DFT results

r²SCAN+U predicts that Tl₂NiVF₆ [No. 225] has an average partial charge on thallium by Bader partitioning of 0.88 e, an average partial charge on nickel by Bader partitioning of 1.51 e, an average partial charge on vanadium by Bader partitioning of 1.63 e and an average partial charge on fluorine by Bader partitioning of -0.82 e.
r²SCAN+rVV10 predicts that C19H10AuClF4NPS [P-1] has an average partial charge on chlorine by Bader partitioning of -0.55 e and an average partial charge on fluorine by Bader partitioning of -0.67 e.
r²SCAN+U predicts that CaFeO(AsO₄) [No. 19] has an average partial charge on calcium by Bader partitioning of 1.66 e, an average partial charge on iron by Bader partitioning of 1.92 e, an average partial charge on arsenic by Bader partitioning of 2.80 e and an average partial charge on oxygen by Bader partitioning of -1.28 e.
r2SCAN meta-GGA gives CaPtAu₂ [No. 123] an average partial charge on calcium by Bader partitioning of 1.39 e, an average partial charge on platinum by Bader partitioning of -0.56 e and an average partial charge on gold by Bader partitioning of -0.41 e.